DFT results

Ta2Ni4Al3Ga3 (I4/mmm) by MACE-MPA-0 (machine-learned potential) => volume of the unit cell 325.5 Å³, number of formula units Z 2
ZrSn6 (Fm-3m, No. 225) by MS-PBEl => unit-cell volume 743.8 Å³, number of atoms in the cell 28
Zr3AlO (Cmcm, No. 63) by r²SCAN+rVV10 => unit cell volume 342.4 Å³, number of formula units Z 4
Er6Cu16Al7 (Fm-3m, No. 225) by DFT-r2SCAN => volume of the unit cell (Z = 4) 1801 Å³